Calculated properties

Bi₂CuAlS₅ in Cmc2₁, No. 36; r2SCAN shifted to the HSE06 gap+SOC; a-axis refractive index at 589 nm 3.72; RI at 589 nm (along b) 3.67; index of refraction along c at a wavelength of 589 nm 3.91